r2SCAN meta-GGA gives Sr3Al2Ge2 in Immm a second-order elastic constant C11 of 115 GPa, a second-order elastic constant C12 of 15.7 GPa, a second-order elastic constant C13 of 20.2 GPa, a second-order elastic constant C22 of 77.3 GPa, a second-order elastic constant C23 of 22.9 GPa and a second-order elastic constant C33 of 91.9 GPa.